DFT results

| compound | space group | method | result |
|---|---|---|---|
| Rh5Sn3 | Cmmm | PET-OMat-S (machine-learned potential) | volume of the conventional unit cell (Z = 2) 262.9 Å³ |
| A15 Cr₃Ge | - | PET-OMat-S (machine-learned potential) | volume of the conventional unit cell (Z = 2) 96.16 Å³ |
| KLi₃H₄Se₄ | P2 | PET-OMAD-S (machine-learned potential) | volume of the conventional unit cell 238.6 Å³; number of atoms in the cell 12; volume per atom 19.88 Å³ |
| BC8 elemental silicon | - | modified Tersoff (force field) | volume of the conventional unit cell (16 atoms) 289.8 Å³ |